Calculations on Ca₅PtAu₄ (P4/mmm) with r2SCAN yield an average partial charge on calcium by Bader partitioning of 1.38 e, an average partial charge on platinum by Bader partitioning of -1.53 e and an average partial charge on gold by Bader partitioning of -1.35 e.
Calculations on BaRh(PO₄)₂ (C2/m) (600 K) with r2SCAN yield a lattice thermal conductivity of 1.3 W/m-K, a lattice thermal conductivity without isotope scattering of 1.3 W/m-K, a phonon thermal conductivity κ_ph in grains of size 100 nm of 1.2 W/m-K, a thermal diffusivity of the lattice of 0.48 mm²/s, a volumetric heat capacity at constant volume of 2.68 MJ/(m³ K) and a specific-heat-weighted anharmonic phonon linewidth in percent of frequency of 6.4.
Calculations on KHg(CN)₂I (Cmcm) with r2SCAN+rVV10 yield an elastic modulus c44 of 7.2 GPa, an elastic modulus c55 of 16.5 GPa and an elastic modulus c66 of 6.0 GPa.
Calculations on NiPd(NH₃)₄(C₂O₄)₂·4H₂O (I222) with r2SCAN+U+rVV10 yield a net magnetization of 0.062 T.
Calculations on MnPd3 (I4/mmm) with r2SCAN yield a maximum spin moment within an atomic sphere of 4.22 μ_B. As measured, MnPd3 (long-period Cu3Au-type superlattice, I4/mmm) has an ordered moment of 4.1 μB (powder, for Mn, neutron diffraction).
With r2SCAN+rVV10, we obtain for MgAsS₃ (C2/m) an energy above the ground-state hull of 66 meV/atom, a crystal binding energy relative to isolated atoms of 3.52 eV per atom and a theoretical density of 2.98 g/cm^3.
Calculations on Na₂BaS₂ (I4/mmm) with HSE06 yield a formation enthalpy of -1.47 eV per atom.
Calculations on Sc3Mg3PdGe2 (P-62m) with r2SCAN yield a free-carrier plasma frequency of 2.43 eV, a root mean square (RMS) electron velocity on the Fermi surface of 4.21 ×10⁵ m/s, a product of electrical resistivity ρ and carrier mean free path λ of 39.6 ×10⁻¹⁶ Ω m², a minimum plasma energy ħω_p of 1.60 eV, a largest principal plasma frequency of 3.56 eV and a ρ_0λ along the best axis of 21.1 ×10⁻¹⁶ Ω m².
With r2SCAN, we obtain for LaCo₂GeB (I4mm) a modulus of rigidity (G) of 70.0 GPa, a modulus of elasticity in tension of 176 GPa, a lateral contraction ratio ν of 0.26, a theoretical density of 7.40 g/cm^3, a modulus of hydrostatic compression of 118 GPa and an elastic anisotropy index Aᵁ of 0.48.
With HSE06+SOC, we obtain for Ga2AlSb3 (I-4m2) a 600 K thermoelectric power (TEP) without doping of -377 μV/K and a 900 K thermoelectric power (TEP) without doping of -265 μV/K.
With r2SCAN+rVV10 shifted to the HSE06 gap, we obtain for Tl₃Pm₂ErTe₆ (C2/m) a long-wavelength index of refraction of 3.02, an electronic part of the relative permittivity (ε_el) of 9.11, a RI at 589 nm of 3.57, a birefringence Δn at long wavelengths of 0.041, a 589 nm birefringence of 0.030 and an absorption threshold for vertical transitions at α = 1 μm⁻¹ of 2.21 eV.
With GW (G0W0@r2SCAN), we obtain for Ag₂Al₂Te₃S (C2) a theoretical direct gap E_g^dir of 2.44 eV, a quasiparticle renormalization factor Z at the VBM of 0.78, a spectral weight of the quasiparticle peak at the CBM of 0.80, a theoretical SOC-corrected band gap of 2.34 eV and a theoretical min. direct gap (incl. SOC) of 2.34 eV.
Calculations on RbLaF₄ (P4/mmm) with r2SCAN yield an energy above the ground-state hull of 24 meV/atom, a crystal binding energy relative to isolated atoms of 5.35 eV per atom and a theoretical density of 4.54 g/cm^3.
With HSE06, we obtain for Ba₂YAg₅S₆(010) (C2/m) (outermost layer Ba₂YAg₅S₆, subsurface Ba₂YAg₅S₆, from the bulk band edges) a conduction band minimum below the vacuum level of 2.80 eV.
With r2SCAN+rVV10, we obtain for P₂S₇(100) (P2₁/c) (outermost layer S, subsurface S) a γ_surf of 0.15 J/m2.
Calculations on YAgMgTe₃ (P2₁/m) with r2SCAN+rVV10 yield a density of states effective mass for electrons of 0.62 m0, a N_c at 300 K of 1.2e+19 cm⁻³, an energy separation to the next conduction band of 0.46 eV, a m_h of 0.47 m0, a m_h* (DOS) of 0.75 m0 and a hole effective density of states (Nv) at 300 K of 1.6e+19 cm⁻³.
With HSE06, we obtain for Ag2PdP2O7 (C2/c) a theoretical direct gap E_g^dir of 3.24 eV and a theoretical SOC-corrected band gap of 3.12 eV.
With BLYP, we obtain for monoclinic CrCl₃ (remark: it relaxed far from the starting structure) a formation enthalpy of -1.22 eV per atom. Experimentally, it has a formation enthalpy of -570.3 kJ/mol (monoclinic, 298 K).
Calculations on Ca₂PdGa₁₀ (I4/mmm) with r2SCAN yield an electric field gradient (EFG) V_zz at calcium nuclei of 1.16 ×10²¹ V/m², an asymmetry parameter η of the Ca EFG tensor of 0.00, an absolute value of the nuclear quadrupole coupling constant of calcium of 1.14 MHz and a maximum calcium nuclear quadrupole resonance (NQR) frequency of 0.245 MHz.
With r2SCAN+rVV10, we obtain for Al2SiTe (I-42d) an average frequency weighted by the Al partial VDOS of 264 cm^-1, an average frequency weighted by the Si partial VDOS of 300 cm^-1 and an average frequency weighted by the Te partial VDOS of 108 cm^-1.
Calculations on LaMg₂InSn (I4mm) with r2SCAN yield a Fermi-level density of states g(E_F) in the presence of SOC of 0.61 per eV per atom.
Calculations on RbKCrO₃ (P1̄) with HSE06 yield a magnitude of the largest Cr magnetic moment within atomic spheres of 1.59 μ_B.
With HSE06, we obtain for Sr₃ZnRu₂O₉ (P2₁/c) a theoretical direct gap E_g^dir of 2.62 eV.
Calculations on electrons in ReO2F3 (P21/c) with r2SCAN+SOC (remark: The electrons are so heavy that they may hop rather than move in bands, which the calculation assumes) yield a maximum PF/τ at 900 K of 2.7 ×10¹⁰ W/(m K² s).